| Formula | Space group | Case | Method | Remark | Result |
|---|---|---|---|---|---|
| SrNaP3O9 | No. 2 | at 300 kelvin | r²SCAN | - | κL,a 2.5 W/(m K); lattice thermal conductivity κl in the b direction 1.2 W/(m K); c-axis lattice thermal conductivity 1.2 W/(m K) |
| Cd2Si2AsP3 | No. 5 | at 600 kelvin | r²SCAN | - | phononic part of the thermal conductivity 4.5 W/(m K); isotopically pure lattice thermal conductivity 4.5 W/(m K); phonon thermal conductivity for a grain size of 100 nm 2.0 W/(m K); lattice thermal diffusivity 2.5 mm²/s; isochoric heat capacity per unit volume 1.82 MJ/(m³ K); heat-capacity-weighted anharmonic linewidth-to-frequency ratio in percent 2.1 |
| MnFe4SiB2 | I4/mcm | at 600 K | r²SCAN | metallic, and in good metals electrons carry most of the heat; the lattice part leaves out scattering by electrons, so may be too high | phononic part of the thermal conductivity 7.4 W/(m K); isotopically pure lattice thermal conductivity 7.5 W/(m K); phonon thermal conductivity for a grain size of 100 nm 5.7 W/(m K); lattice thermal diffusivity 1.9 mm²/s; isochoric heat capacity per unit volume 3.96 MJ/(m³ K); heat-capacity-weighted anharmonic linewidth-to-frequency ratio in percent 1.5 |
| α-molybdenum monoboride | - | at 600 kelvin | r²SCAN | metallic, and in good metals electrons carry most of the heat; by r2SCAN, their part is 55 W/(m K) at 300 K; the lattice part leaves out scattering by electrons, so may be too high | phononic part of the thermal conductivity 21 W/(m K); isotopically pure lattice thermal conductivity 29 W/(m K); phonon thermal conductivity for a grain size of 100 nm 14 W/(m K); lattice thermal diffusivity 5.6 mm²/s; isochoric heat capacity per unit volume 3.69 MJ/(m³ K); heat-capacity-weighted anharmonic linewidth-to-frequency ratio in percent 0.75 |
| RbScO2 | P63/mmc | at 600 K | r²SCAN | - | κL,a 4.7 W/(m K); lattice thermal conductivity κl in the b direction 4.7 W/(m K); c-axis lattice thermal conductivity 3.4 W/(m K) |
| Ba2CaWN4 | Fddd | at 300 K | r²SCAN | - | κL,a 0.91 W/(m K); lattice thermal conductivity κl in the b direction 0.80 W/(m K); c-axis lattice thermal conductivity 0.77 W/(m K) |
| Mg2Sr2P3 | No. 12 | at 300 kelvin | r²SCAN | - | phononic part of the thermal conductivity 3.3 W/(m K); isotopically pure lattice thermal conductivity 3.3 W/(m K); phonon thermal conductivity for a grain size of 100 nm 2.2 W/(m K); lattice thermal diffusivity 2.1 mm²/s; isochoric heat capacity per unit volume 1.57 MJ/(m³ K); heat-capacity-weighted anharmonic linewidth-to-frequency ratio in percent 1.6 |
| Mg2BaSi2O7 | No. 15 | at 300 kelvin | r²SCAN | - | phononic part of the thermal conductivity 1.7 W/(m K); isotopically pure lattice thermal conductivity 1.7 W/(m K); phonon thermal conductivity for a grain size of 100 nm 1.5 W/(m K); lattice thermal diffusivity 0.81 mm²/s; isochoric heat capacity per unit volume 2.15 MJ/(m³ K) |
| BaN | C2/m | at 300 K | r2SCAN+rVV10 | - | κL,a 1.9 W/(m K); lattice thermal conductivity κl in the b direction 3.1 W/(m K); c-axis lattice thermal conductivity 2.1 W/(m K) |
| Ir2S3 | R-3c | at 300 K | r²SCAN | - | phononic part of the thermal conductivity 32 W/(m K); isotopically pure lattice thermal conductivity 33 W/(m K); phonon thermal conductivity for a grain size of 100 nm 14 W/(m K); lattice thermal diffusivity 15 mm²/s; isochoric heat capacity per unit volume 2.15 MJ/(m³ K); heat-capacity-weighted anharmonic linewidth-to-frequency ratio in percent 0.29 |
| PtMgBi2O6 | No. 14 | at 600 kelvin | r²SCAN | - | κL,a 2.7 W/(m K); lattice thermal conductivity κl in the b direction 1.9 W/(m K); c-axis lattice thermal conductivity 2.4 W/(m K) |
| PtAgBa2O6 | No. 87 | at 300 kelvin | r²SCAN | - | phononic part of the thermal conductivity 1.7 W/(m K); isotopically pure lattice thermal conductivity 1.7 W/(m K); phonon thermal conductivity for a grain size of 100 nm 1.5 W/(m K); lattice thermal diffusivity 0.70 mm²/s; isochoric heat capacity per unit volume 2.47 MJ/(m³ K); heat-capacity-weighted anharmonic linewidth-to-frequency ratio in percent 7.4 |
| NiSrC2 | No. 38 | at 300 kelvin | r²SCAN | - | phononic part of the thermal conductivity 16 W/(m K); isotopically pure lattice thermal conductivity 16 W/(m K); phonon thermal conductivity for a grain size of 100 nm 9.6 W/(m K); lattice thermal diffusivity 6.9 mm²/s; isochoric heat capacity per unit volume 2.26 MJ/(m³ K); heat-capacity-weighted anharmonic linewidth-to-frequency ratio in percent 1.1 |
| hexagonal perovskite Ta4Ba5O15 | - | at 300 kelvin | r²SCAN | - | phononic part of the thermal conductivity 3.4 W/(m K); isotopically pure lattice thermal conductivity 3.4 W/(m K); phonon thermal conductivity for a grain size of 100 nm 2.7 W/(m K); lattice thermal diffusivity 1.5 mm²/s; isochoric heat capacity per unit volume 2.33 MJ/(m³ K); heat-capacity-weighted anharmonic linewidth-to-frequency ratio in percent 1.9 |
| Ca3Si2O7 | P21/c | at 300 K | r²SCAN | - | phononic part of the thermal conductivity 1.7 W/(m K); isotopically pure lattice thermal conductivity 1.7 W/(m K); phonon thermal conductivity for a grain size of 100 nm 1.6 W/(m K); lattice thermal diffusivity 0.79 mm²/s; isochoric heat capacity per unit volume 2.19 MJ/(m³ K); heat-capacity-weighted anharmonic linewidth-to-frequency ratio in percent 3.8 |
| SnSrSe3 | No. 62 | at 600 kelvin | r2SCAN+rVV10 | - | κL,a 0.75 W/(m K); lattice thermal conductivity κl in the b direction 1.4 W/(m K); c-axis lattice thermal conductivity 0.65 W/(m K) |